Simulation summary

crystal	symmetry	case	functional	remark	result
ordered GaSb₀.₅P₀.₅	I4̄2d	temperature: 900, bands: hse06, carriers: electrons, doping: 19	r²SCAN's bands fitted to HSE06's (with spin-orbit coupling)	-	band gap used in the calculation (HSE06 with spin-orbit coupling) 1.53 eV
Rb₂NaCrI₆	C2/m	-	r²SCAN+U+rVV10	-	formation energy relative to the convex hull 16 meV atom⁻¹; ρ 4.27 g/cm3; ΔE_f with SOC -1.175 eV per atom
a-In₂O₃–WO₃ (78.6 mol% In₂O₃, 21.4 mol% WO₃)	-	-	r²SCAN+rVV10	a learned potential made the glass; this method failed its lab check; its conductivities tend to be low	AF thermal conductivity at 100 K 0.421 W/(m·K); AF thermal conductivity at 150 K 0.547 W/(m·K); AF thermal conductivity at 200 K 0.634 W/(m·K); AF thermal conductivity at 250 K 0.693 W/(m·K); AF thermal conductivity at 400 K 0.783 W/(m·K); AF thermal conductivity at 500 K 0.810 W/(m·K)
TiVO4	Pca21	Fe substituting for V, 1 in 8	hybrid DFT (HSE06)	-	total spin magnetic moment of the cell 11 μ_B; maximum site-projected spin moment 4.138 μ_B